DFT results

Compound	Symmetry	Method	Lowest photon energy hν with α ≥ 10 μm⁻¹ [eV]	R(589 nm) [%]	RI at 589 nm	RI at 193 nm
Sr2TeSeV4O16	No. 12	PBEsol	2.222	24.34	2.931	2.096